{"compound": "1T-SnSe2", "space_group": "P-3m1", "method": "DFT (LDA)", "unit-cell volume (3 atoms) [Å³]": 74.08}